Computed values

1. Rh5Co [P2/m], spins up-up-down: DFT-r2SCAN largest spin moment on one atom 2.274 μB
2. AgMgNiF<sub>6</sub> [C2/c, No. 15], at 300 K: r2SCAN+U lattice thermal conductivity within one 100 nm grain (a) 4.1 W/(m K), lattice thermal conductivity within one 100 nm grain (b) 3.2 W/(m K), lattice thermal conductivity within one 100 nm grain (c) 2.5 W/(m K)
3. ordered Cd<sub>0.5</sub>Mg<sub>0.5</sub>S<sub>0.5</sub>Se<sub>0.5</sub> [R3m, No. 160], +1.5% biaxial strain in the (0001) plane: MS-PBEl calculated smallest direct gap 1.640 eV
4. Ti<sub>2</sub>Pt<sub>3</sub>Si<sub>4</sub> [Cmce, No. 64]: DFT-r2SCAN field gradient Vzz (Ti) -3.97 ×10²¹ V/m², field gradient's asymmetry (Ti) 0.55, quadrupole coupling size (Ti) 23.7 MHz, highest NQR line (Ti) 4.92 MHz